FeMg2O6Ru (R3), at 600 K; r²SCAN+U; phonon thermal conductivity in the a direction inside one 100 nm grain: 4.0 W/(m·K); intragrain lattice thermal conductivity along b for a grain size of 100 nm: 4.0 W/(m·K); c-axis lattice thermal conductivity of a single 100 nm grain: 3.9 W/(m·K)
Ge2PtZr2 (P4/mbm), (100) surface plane, 9.8 Å film; r²SCAN+SOC (remark: doubtful: it includes the strain energy of another functional's geometry); surface energy per unit area: 1.64 J/m²